GGA-PBE gives CrF2 (C2/m) a total magnetic moment of 4.00 μB per formula unit.
PBE+U predicts that tetragonal Ba2MnO7Sn2 (P-421m) has a total magnetic moment of 0.00 μB per formula unit.
r²SCAN+rVV10 predicts that tetragonal BiIPt (P4/nmm) has a total magnetic moment of 0.00 μB per formula unit.
OFR2 predicts that cubic MgN4Ti3 (Pm-3m) has a total magnetic moment of 0.00 μB per formula unit.